Calculated properties

tetragonal Al1 Co14 (P4_2/mnm, No. 136), beryllium in an interstitial position by r²SCAN => Be binding energy (one added atom) -1.11 eV, volume occupied by a single inserted Be atom 9.5 Å³, change in total magnetization of the cell upon insertion of one Be atom -1.37 μ_B